crystal  space group  functional  remark  result
intermetallic Zr2Pd2InBi  I-42d  r2SCAN  -  isochoric molar heat capacity at 50 K 51.0 J/(mol K); isochoric molar heat capacity at 100 K 106.2 J/(mol K); isochoric molar heat capacity at 200 K 136.8 J/(mol K); isochoric molar heat capacity at 298 K 143.4 J/(mol K); isochoric molar heat capacity at 600 K 148.2 J/(mol K); isochoric molar heat capacity at 1000 K 148.8 J/(mol K)
scandium cobalt phosphide (ScCoP)  P21/m  r2SCAN  -  hull distance 25 meV/atom; E_coh 5.17 eV per atom; electronic density of states at the Fermi level N(E_F) 0.38 per eV per atom; unrenormalised electronic heat capacity coefficient 2.73 mJ/(mol K²); crystallographic density D_x 5.46 g/cm3
lanthanum silver iridium oxide (LaAg2IrO6)  P21/c  r2SCAN  -  hull distance 89 meV/atom; E_coh 4.62 eV per atom; electronic density of states at the Fermi level N(E_F) 0.40 per eV per atom; unrenormalised electronic heat capacity coefficient 9.5 mJ/(mol K²); crystallographic density D_x 7.92 g/cm3; spin-orbit-corrected formation energy per atom -1.249 eV per atom
intermetallic Mg7Ag12Ga  R3m  r2SCAN  -  hull distance 13 meV/atom; E_coh 2.61 eV per atom; electronic density of states at the Fermi level N(E_F) 0.26 per eV per atom; unrenormalised electronic heat capacity coefficient 12.4 mJ/(mol K²); crystallographic density D_x 7.24 g/cm3
gallium aluminum antimonide (GaAl3Sb4)  P-43m  r2SCAN+rVV10  -  isochoric molar heat capacity at 50 K 63.2 J/(mol K); isochoric molar heat capacity at 100 K 116.0 J/(mol K); isochoric molar heat capacity at 200 K 167.2 J/(mol K); isochoric molar heat capacity at 298 K 183.2 J/(mol K); isochoric molar heat capacity at 600 K 195.2 J/(mol K); isochoric molar heat capacity at 1000 K 197.6 J/(mol K)
intermetallic BaSrIn6  Pmm2  r2SCAN  -  hull distance 96 meV/atom; E_coh 2.74 eV per atom; electronic density of states at the Fermi level N(E_F) 0.37 per eV per atom; unrenormalised electronic heat capacity coefficient 6.96 mJ/(mol K²); crystallographic density D_x 6.24 g/cm3
Sr3SmRhO6  R-3c  r2SCAN  -  isochoric molar heat capacity at 50 K 42 J/(mol K); isochoric molar heat capacity at 100 K 111 J/(mol K); isochoric molar heat capacity at 200 K 194 J/(mol K); isochoric molar heat capacity at 298 K 230 J/(mol K); isochoric molar heat capacity at 600 K 262 J/(mol K); isochoric molar heat capacity at 1000 K 270 J/(mol K)
ZrTe  P4/nmm  PET-OMAD-S (machine-learned potential)  doubtful: it relaxed to a cell whose proportions differ from the given one's by over 8%  lowest optical phonon frequency at Γ (imaginary shown as negative) 66.63 cm-1; orientation-averaged linear thermal expansion coefficient α_L(300 K) 5.544 10⁻⁶/K; linear thermal expansivity normal to the c-axis at 300 K 11.69 10⁻⁶/K; CTE ∥ c at 300 K -6.744 10⁻⁶/K; Grüneisen constant γ at 300 K 0.264; heat capacity at constant pressure (300 K) 47.96 J/(mol K)
La2MgSnC  P4/mmm  r2SCAN  -  hull distance 58 meV/atom; E_coh 4.59 eV per atom; electronic density of states at the Fermi level N(E_F) 0.16 per eV per atom; unrenormalised electronic heat capacity coefficient 1.85 mJ/(mol K²); crystallographic density D_x 5.72 g/cm3; spin-orbit-corrected formation energy per atom -0.503 eV per atom
MnRhP  P-62m  r2SCAN  -  vibrational entropy S_vib at T = 50 K 6.3 J/(mol K); vibrational entropy S_vib at T = 100 K 25.2 J/(mol K); vibrational entropy S_vib at T = 200 K 60.9 J/(mol K); vibrational entropy S_vib at T = 298 K 87.0 J/(mol K); vibrational entropy S_vib at T = 600 K 136.5 J/(mol K); vibrational entropy S_vib at T = 1000 K 174.3 J/(mol K)
Zr3Hg  Pm-3n  PET-OMAD-S (machine-learned potential)  -  lowest optical phonon frequency at Γ (imaginary shown as negative) 80.05 cm-1; orientation-averaged linear thermal expansion coefficient α_L(300 K) 9.627 10⁻⁶/K; Grüneisen constant γ at 300 K 1.647; heat capacity at constant pressure (300 K) 98.08 J/(mol K); absolute entropy at 298.15 K 158.68 J/(mol K)
intermetallic Ba4Ag2In  R-3m  r2SCAN  -  hull distance 52 meV/atom; E_coh 2.61 eV per atom; electronic density of states at the Fermi level N(E_F) 0.64 per eV per atom; unrenormalised electronic heat capacity coefficient 10.64 mJ/(mol K²); crystallographic density D_x 5.15 g/cm3
intermetallic MnCoIrSn  F-43m  r2SCAN  -  hull distance 6 meV/atom; E_coh 4.87 eV per atom; electronic density of states at the Fermi level N(E_F) 0.29 per eV per atom; unrenormalised electronic heat capacity coefficient 2.76 mJ/(mol K²); crystallographic density D_x 12.05 g/cm3; spin-orbit-corrected formation energy per atom -0.269 eV per atom
intermetallic Ca2InGa6  P-3m1  r2SCAN  -  hull distance 67 meV/atom; E_coh 3.01 eV per atom; electronic density of states at the Fermi level N(E_F) 0.33 per eV per atom; unrenormalised electronic heat capacity coefficient 7.02 mJ/(mol K²); crystallographic density D_x 5.47 g/cm3
intermetallic Ti3Co4Ag  P3m1  PBEsol+DMFT  -  electronic specific heat coefficient 79.776 mJ/(mol K²)
intermetallic V2FePt2  C2/m  r2SCAN  -  hull distance 129 meV/atom; E_coh 5.49 eV per atom; electronic density of states at the Fermi level N(E_F) 0.88 per eV per atom; unrenormalised electronic heat capacity coefficient 10.30 mJ/(mol K²); crystallographic density D_x 12.93 g/cm3; spin-orbit-corrected formation energy per atom -0.415 eV per atom